First-principles data

Crystal & Space group & Case & Theory & Highest direction-averaged hole power factor (PF), modeled by a fit to full matrix elements [μW/(cm K²)] \\
\hline
BeMgSe$_{2}$ & I$\bar{4}$2d & - & a model fitted to full electron-phonon transport (PBEsol, on bands fitted to HSE06's, with spin-orbit coupling) & 7.6 \\
β-trimagnesium diarsenide & P$\bar{3}$m1 & carriers: holes & a model fitted to full electron-phonon transport (PBEsol, on bands fitted to HSE06's, with spin-orbit coupling) & 5.5 \\